Simulation summary

[DFT (PBEsol)] MnWCr4 [Pmma]: volume of the conventional unit cell (Z = 2) = 146.6 Å³